Simulation summary

DFT-PBEsol predicts that tetragonal MnCo4Ge6 (I-42m, No. 121) has a net magnetic moment of 4.52 μB per formula unit.

DFT-PBEsol gives trigonal Zr3Ta8C7 (P-3m1, No. 164) a total magnetic moment per formula unit of 0.00 μ_B.

DFT-r2SCAN gives hexagonal Y3Sc3CoNi2 (P-62m, No. 189) (remark: the magnetic order is undecided) a net moment per formula unit of 0.62 μB.

DFT-r2SCAN gives Na9TlCaPdSc4O14 (P-1) a net moment of 0.00 μB/formula unit.

r²SCAN+U predicts that CrO2 (I-42d) has a net magnetic moment of 2.00 μB/formula unit.

DFT-HSE06 predicts that cubic lithium iodide (F-43m, No. 216) has a total magnetic moment per formula unit of 0.00 μ_B.

DFT-PBE predicts that orthorhombic La4FeSb2S10 (Pbcm, No. 57) has a magnetic moment of 4.00 μB/formula unit.

rev-vdW-DF2 gives B20 manganese monosilicide (P2_13, No. 198) a magnetic moment of 0.93 μB/formula unit.